Task: estimate the r2SCAN+U result for tetragonal PbCu<sub>2</sub>O<sub>4</sub> (space group I4<sub>1</sub>/a).
Answer: E<sub>form</sub> -0.91 eV/atom

Q: What does r2SCAN+rVV10 give for P63mc GaN(11-20) on I41/amd TiO2(112)?
A: The work of separation per unit area is 1.98 J m⁻², the shortest distance across the interface is 1.85 angstrom and the interface dipole Δ is -0.856 eV.

Task: estimate the r2SCAN+U+rVV10 result for triclinic Cu(C<sub>2</sub>SO<sub>4</sub>F<sub>3</sub>)<sub>2</sub>·4H<sub>2</sub>O (space group P-1).
Answer: mean atoms-in-molecules (AIM) basin volume for Cu 9.5 Å3, mean atoms-in-molecules (AIM) basin volume for H 1.9 Å3, mean atoms-in-molecules (AIM) basin volume for C 4.2 Å3, mean atoms-in-molecules (AIM) basin volume for S 5.4 Å3, mean atoms-in-molecules (AIM) basin volume for O 16.8 Å3 and mean atoms-in-molecules (AIM) basin volume for F 14.8 Å3

Task: estimate the r²SCAN result for SrAl4Sb2O12 (space group I4/m).
Answer: Al 3p electron count per atom (filled states) 0.7, occupied Al 3p band center relative to the valence band maximum -3.78 eV, Sb 5s electron count per atom (filled states) 0.7, occupied Sb 5s band center relative to the valence band maximum -8.06 eV, Sb 5p electron count per atom (filled states) 1.1 and occupied Sb 5p band center relative to the valence band maximum -4.69 eV

Q: What does HSE06 with spin–orbit coupling give for holes in AgZn2GaO4 (space group I-42m)?
A: The S at carrier concentration 1e+18 cm⁻³ and T = 300 K is 734 uV/K, the S at carrier concentration 1e+19 cm⁻³ and T = 300 K is 536 uV/K, the S at carrier concentration 1e+20 cm⁻³ and T = 300 K is 341 uV/K and the S at carrier concentration 1e+21 cm⁻³ and T = 300 K is 166 uV/K.

Task: estimate the r2SCAN+rVV10 result for C8H14O12Zn (space group P-1).
Answer: energy above the ground-state hull 120 meV atom⁻¹, crystal binding energy relative to isolated atoms 4.59 eV/atom and crystal density 2.05 g/cm³

Task: estimate the r2SCAN+rVV10 result for a-Hf<sub>0.62</sub>Y<sub>0.38</sub>O<sub>0.886</sub>N<sub>0.616</sub> (remark: a learned potential made the glass).
Answer: electronic contribution to the dielectric constant 5.25 and static dielectric constant ε<sub>0</sub> 21.9

Q: What does HSE give for monoclinic C<sub>12</sub>H<sub>10</sub>CuN<sub>6</sub>S<sub>2</sub> (space group C2/c)?
A: The maximum absolute local magnetic moment on Cu (atomic-sphere integration) is 0.72 μ_B.

Task: estimate the r²SCAN result for hexagonal Pa<sub>2</sub>AgAl<sub>3</sub> (space group P6<sub>3</sub>/mmc).
Answer: volume per atom 19.9 Å^3/atom

Q: What does GGA-PBEsol give for Rb3TeF (space group Pm-3m)?
A: The lowest zone-centre optic mode frequency (negative when imaginary) is 47.83 cm-1.

Q: What does PET-OMat-S (machine-learned potential) give for Ba2AlGeP (space group P21/m) (on the lattice of Ba2AlSnP)?
A: The bulk modulus B<sub>0</sub> is 20 GPa.

Task: estimate the r2SCAN with HSE06 band edges result for a substitutional F impurity at the O site in monoclinic Sr<sub>2</sub>Bi<sub>2</sub>O<sub>5</sub> (space group P2<sub>1</sub>/m) (4f position, fractional coordinates 0.19, 0.51, 0.93, optimal growth conditions for forming this defect).
Answer: ΔH<sub>f</sub> (E<sub>F</sub> = E<sub>VBM</sub> + E<sub>g</sub>/2) 0.39 eV

Q: What does HSE06 with spin–orbit coupling give for the Si/SiGe (Ge content 15.625%) interface on a (001) Si substrate?
A: The conduction-band edge of Si<sub>0.84375</sub>Ge<sub>0.15625</sub> above that of Si is 0.042 eV, the valence-band edge of Si above that of Si<sub>0.84375</sub>Ge<sub>0.15625</sub> is -0.164 eV, the calculated energy gap of Si is 1.123 eV and the calculated energy gap of Si<sub>0.84375</sub>Ge<sub>0.15625</sub> is 1.001 eV.

Task: estimate the r²SCAN result for monoclinic Ta<sub>5</sub>Al<sub>3</sub> (space group C2/m).
Answer: crystal density 12.1 g/cm³

Task: estimate the HSE06 with spin–orbit coupling result for holes in Ag2ZnSnTe3S (space group Cm).
Answer: maximum S²σ/τ at room temperature for abs(S) ≥ 100 μV/K 7.6 ×10¹⁰ W/(m K² s)

Q: What does r2SCAN+rVV10 give for Sr4GeTe5 (space group I4)?
A: The conduction-band effective mass is 0.43 mₑ.